Calculated properties

r2SCAN+rVV10 gives C9H9Br3N2O3 (P-1, triclinic) a formation enthalpy of -0.26 eV per atom. HSE06 predicts that LaBiO2Se (I41/amd, tetragonal) has a formation enthalpy of -2.10 eV per atom. r2SCAN+U gives Cs4Ni3O6 (P-1) a formation enthalpy of -1.28 eV per atom. GGA-PBEsol predicts that tetragonal tricadmium diphosphide has a formation enthalpy of -0.04 eV per atom. Experimentally, it has a formation enthalpy of -113 kJ/mol (298 K). r2SCAN+rVV10 gives SbP2O6F (C2/c, monoclinic) a formation enthalpy of -2.16 eV per atom. r²SCAN gives HfZr2Pd4As4 (Pm) a formation enthalpy of -0.92 eV per atom. OFR2 predicts that TiP-type molybdenum monocarbide has a formation enthalpy of -0.01 eV per atom. Experimentally, MoC (phase not stated) has a formation enthalpy of -8.368 kJ/mol (298 K). r²SCAN gives Au8ZnSn2 (C2/m) a formation enthalpy of -0.06 eV per atom.